Computed values

| formula | symmetry | system | theory | interstitial nitrogen binding energy [eV] | volume change on inserting one N atom [Å^3] | ΔM_tot of the cell on adding one N atom [μ_B] |
|---|---|---|---|---|---|---|
| Zr2TiC2 | C2/m | interstitial N | r2SCAN | 3.92 | 0.1 | 0.00 |
| Cu3AsTe4 | I-42m, No. 121 | nitrogen interstitial defect | r2SCAN+rVV10 | -2.30 | 7.7 | 0.00 |